Computed values

formula  space group  method  result
LiLa2CuO2Se2  P-4m2  rMS-RPBEl  unit cell volume 149.2 Å³; number of atoms in the cell 8
V2Ir3In  P4/mmm  PBEsol  volume of the conventional unit cell 86.90 Å³; number of formula units Z 1; volume per atom 14.48 Å³
monoclinic Nb4TiCN4  C2/m  LDA  volume of the unit cell 205.6 Å³; number of atoms in the cell 20
orthorhombic CoFe5  Cmmm  PET-OMat-S (machine-learned potential)  volume of the unit cell (12 atoms) 138.0 Å³
ZrTaN2  P-3m1  PBEsol  cell volume 45.55 Å³; number of atoms in the cell 4
tetragonal Cu2SrO4  I41/a  r2SCAN  unit cell volume (Z = 4) 337.6 Å³
tetragonal PdSrGe3  I4mm  PET-OMAD-S (machine-learned potential)  cell volume 201.9 Å³; number of formula units Z 2
cubic Co23Zr6  Fm-3m  r2SCAN  unit-cell volume (Z = 4) 1514 Å³
A15 PtV3  -  r2SCAN+rVV10  unit cell volume (8 atoms) 108.6 Å³
monoclinic Al3YN4  Cm  r2SCAN  cell volume 195.5 Å³; number of formula units Z 2; volume per atom 12.22 Å³
Hg2Zn3S4Se  R3m  PET-OMAD-S (machine-learned potential)  volume of the conventional unit cell (hexagonal axes) 664.6 Å³; number of formula units Z 3; volume per atom 22.15 Å³
rhombohedral NiIr4  R-3m  PET-OMat-S (machine-learned potential)  volume of the conventional unit cell (hexagonal axes, 15 atoms) 208.4 Å³; volume per atom 13.89 Å³